Computed values

Ag1 Be1 Cu1 Ge1 S4 (I-4) / DFT (LDA) / unit-cell volume (16 atoms): 281.3 Å³ / volume per atom: 17.58 Å³
Li1 S2 Tl1 (R-3m) / r2SCANh / unit-cell volume (hexagonal axes): 237.1 Å³ / number of atoms in the cell: 12
B1 Lu1 Ni2 (P6222) / DFT (r2SCAN) / unit-cell volume (12 atoms): 153.6 Å³ / volume per atom: 12.80 Å³
B2 Ca1 Ru2 (C2/c) / DFT (r2SCAN) / unit-cell volume: 281.6 Å³ / number of formula units Z: 4 / volume per atom: 14.08 Å³
I3 Te1 Tl1 (P21/c) / HSEsol / unit-cell volume: 815.0 Å³ / number of formula units Z: 4
Bi1 F8 In1 (P21/c) / HSE06+D3 / unit-cell volume (40 atoms): 590.0 Å³
Hf1 Si4 Ti1 (Amm2) / DFT (PBE) / unit-cell volume: 184.8 Å³ / number of formula units Z: 2
Al1 In5 P6 (Pm) / DFT (PBE) / unit-cell volume (Z = 1): 304.9 Å³